SnPd₅P in #123 was studied in r2SCAN, where its cell volume V (7 atoms) equals 109.2 Å³.

Within rVV10, Mo₂W₂Te₇Se in #6 is found to have a unit cell volume of 312.4 Å³ and a number of formula units Z of 1.